Q: What does r²SCAN+U give for ε-FeO(OH)?
A: The S_vib at 50 K is 1.2 J/(mol K), the S_vib at 100 K is 8.4 J/(mol K), the S_vib at 200 K is 30.8 J/(mol K), the S_vib at 298 K is 52.0 J/(mol K), the S_vib at 600 K is 102.0 J/(mol K) and the S_vib at 1000 K is 145.2 J/(mol K).
When FeO(OH) (goethite, Pnma) is measured, the standard entropy is 60.38 J/(mol K) (298.15 K).